Computed values

Q: What does r2SCAN give for Sc8Ru2Al (Imm2)?
A: The mean interband ε2 from 800 to 2500 nm is 33.